Simulation summary

When intermetallic CaIr6Al12 (R-3m) is calculated with DFT (r2SCAN), the optical dielectric constant (real part, 633 nm) is 6.3 and the imaginary dielectric function ε2(633 nm) is 11.

When Ti3CN2 (Immm) is calculated with DFT (r2SCAN), the optical dielectric constant (real part, 633 nm) is -0.04 and the imaginary dielectric function ε2(633 nm) is 4.3.

We ran DFT (r2SCAN) on Sc2Pd9Ag (P4/mmm) and found that its optical dielectric constant (real part, 633 nm) is 9.9 and its imaginary dielectric function ε2(633 nm) is 19.

We ran DFT (r2SCAN) on intermetallic Cu2Au3Al2 (Immm) and found that its optical dielectric constant (real part, 633 nm) is -5.7 and its imaginary dielectric function ε2(633 nm) is 20.